Simulation summary

Task: estimate the OFR2 result for Sn2Zr (Fddd).
Answer: cell volume 536.3 Å³, number of formula units Z 8 and volume per atom 22.35 Å³

Task: estimate the DFT (r2SCAN) result for ZnAuNi2 (C2/m).
Answer: cell volume 102.6 Å³ and number of atoms in the cell 8

Task: estimate the DFT (r2SCAN) result for SrGeS3 (Pm-3m).
Answer: cell volume (Z = 1) 109.5 Å³

Task: estimate the DFT (r2SCAN) result for MoSr2OS3 (P1).
Answer: cell volume (84 atoms) 1805 Å³

Q: What does PET-OMAD-S (machine-learned potential) give for GaAu2Zr (I4/mmm)?
A: The cell volume (Z = 2) is 141.6 Å³.

Task: estimate the PET-OMat-S (machine-learned potential) result for Hf3Zr2N5 (R-3m).
Answer: cell volume (hexagonal axes) 355.4 Å³, number of formula units Z 3 and volume per atom 11.85 Å³

Task: estimate the DFT (PBEsol) result for Zn2Cd2MgSe5 (I-4m2).
Answer: cell volume (20 atoms) 506.7 Å³

Q: What does DFT (PBEsol) give for Rh5Pd3W (Imm2)?
A: The cell volume is 251.7 Å³, the number of atoms in the cell is 18 and the volume per atom is 13.99 Å³.

Task: estimate the DFT (PBE) result for Ca4PSbO (I4mm).
Answer: cell volume (14 atoms) 339.6 Å³ and volume per atom 24.26 Å³

Q: What does r2SCAN+rVV10 give for HgB2O3F (R-3)?
A: The cell volume (hexagonal axes) is 525.4 Å³ and the number of formula units Z is 6.

Task: estimate the r2SCAN+rVV10 result for titanium diantimonide (C2/m).
Answer: cell volume 1069 Å³ and number of atoms in the cell 48

Q: What does DFT (PBEsol) give for Ge2Si3 (C2/m)?
A: The cell volume is 423.3 Å³ and the number of formula units Z is 4.